First-principles data

r²SCAN gives hexagonal In₃Pt₂Y₃Zn (No. 189) an energy above the convex hull of 1 meV atom⁻¹, a cohesive energy per atom of 4.55 eV/atom, a density of states at the Fermi level of 0.37 per eV per atom, an unrenormalised electronic heat capacity coefficient of 7.92 mJ/(mol K²), a theoretical density of 9.07 g/cc and a formation energy with SOC of -0.939 eV/atom.
r²SCAN predicts that monoclinic La₂RuZn₆ (No. 12) has an energy above the convex hull of 84 meV atom⁻¹, a cohesive energy per atom of 2.84 eV/atom, a density of states at the Fermi level of 0.37 per eV per atom, an unrenormalised electronic heat capacity coefficient of 7.74 mJ/(mol K²) and a theoretical density of 7.34 g/cc.